Simulation summary

With r2SCAN+U, we obtain for Ra2CrNbO6 (Fm-3m) a largest spin moment within a sphere of 2.48 μB.